compound; space group; theory; remark; magnetic moment [μB/formula unit]
Co3Fe3Cr2Mn3Si5; R3m, rhombohedral; DFT (r2SCAN); "doubtful; another spin order may be lower"; 8.01
GeTeSe; P-4, tetragonal; r2SCAN+rVV10; -; 0.00
GaCoV; P-62m, hexagonal; DFT (r2SCAN); -; 0.00
CaRaF4; Cmc21, orthorhombic; r2SCAN+rVV10; -; 0.00
SnTi3O; Pm-3m, cubic; hybrid DFT (HSE06); -; 4.22
Ru2TcRe3B9; P3m1, trigonal; DFT (r2SCAN); -; 0.00
RhPbF6; R-3m, rhombohedral; DFT-PBEsol; another spin order may be lower; 1.00
VCrS4; P2/m, monoclinic; DFT-PBE; another spin order may be lower; 1.82
CoAl; P-6m2; DFT (r2SCAN); another spin order may be lower; 0.94
Ca2NF; I41/amd, tetragonal; DFT (r2SCAN); -; 0.00
Al7AgF24; P-1, triclinic; r2SCAN0; the magnetic order is undecided; 2.00
Sn2CsBr5; I4/mcm, tetragonal; HSE06+D3; -; 0.00